Computed values

Crystal & Space group & Method & Result \\
\hline
MgSnBr6 & R-3 & r2SCAN+D3(BJ) & unit cell volume (hexagonal axes, Z = 3) 674.5 Å³ \\
InGaO2 & R-3m & SevenNet-0 (machine-learned potential) & unit cell volume (hexagonal axes, 12 atoms) 166.1 Å³; volume per atom 13.84 Å³ \\